Calculated properties

orthorhombic Pt₃Ti₃Zn₂ [#71] | r²SCAN | volume of the unit cell: 238.6 Å³ | number of formula units Z: 2 | volume per atom: 14.91 Å³